formula; symmetry; theory; result
barium bromide iodide (BaIBr); #62; PBEsol; "unit cell volume 428.6 Å³; number of atoms in the cell 12"
In2Al3P5; R3m; SevenNet-l3i5+D3(BJ) (machine-learned potential); "unit cell volume (hexagonal axes) 663.1 Å³; number of formula units Z 3"
Nb7 O30 W6; #143; vdW-DF3-opt1; "unit cell volume 559.5 Å³; number of atoms in the cell 43; volume per atom 13.01 Å³"
hcp aluminium; -; SevenNet-0 (machine-learned potential); "unit cell volume (2 atoms) 32.91 Å³; volume per atom 16.46 Å³"
Cd8 S5 Se3; #156; MACE-MPA-0 (machine-learned potential); "unit cell volume 443.9 Å³; number of formula units Z 1"
Al1 N5 Sc3 Y1; #8; PET-OMAD-S (machine-learned potential); "unit cell volume (20 atoms) 225.7 Å³; volume per atom 11.29 Å³"
Na1 O4 V2; #11; r²SCAN; "unit cell volume 165.3 Å³; number of formula units Z 2"
Ca2 N2 Rh2 Si1 Sn1; #11; HSE03; "unit cell volume 279.6 Å³; number of atoms in the cell 16"
LiFePO4; Pnma; PBEsol; unit cell volume (28 atoms) 285.5 Å³
Li1 Rb1 Te2 Zn1; #119; MACE-MPA-0 (machine-learned potential); "unit cell volume (Z = 2) 313.2 Å³; volume per atom 31.32 Å³"
double perovskite Ba2ScTaO6; -; r²SCAN; "unit cell volume 558.8 Å³; number of formula units Z 4"
K1 Na1 Rb1 Sb1; #186; PBEsol; "unit cell volume (8 atoms) 308.7 Å³; volume per atom 38.58 Å³"
NaLiMgTe2; P3m1; PBEsol; unit cell volume (Z = 1) 137.8 Å³
Ir1 O12 Rh1 W2 Y2; #7; r²SCAN; unit cell volume (Z = 2) 424.4 Å³
nickel diantimonide (NiSb2); #225; PBEsol; unit cell volume (12 atoms) 251.9 Å³
As2 Cr2 Sr1; #139; r²SCAN; "unit cell volume (Z = 2) 208.8 Å³; volume per atom 20.88 Å³"